Calculations on Ag1 Ge3 La2 Pd4 [P4̄m2, tetragonal] with r2SCAN yield a partial DOS of La 5d states at EF per eV and La atom of 0.81, a partial DOS of La 4f states at EF per eV and La atom of 0.097, a partial DOS of Pd 4d states at EF per eV and Pd atom of 0.32, a partial DOS of Ag 4d states at EF per eV and Ag atom of 0.085, a partial DOS of Ge 4s states at EF per eV and Ge atom of 0.051 and a partial DOS of Ge 4p states at EF per eV and Ge atom of 0.65.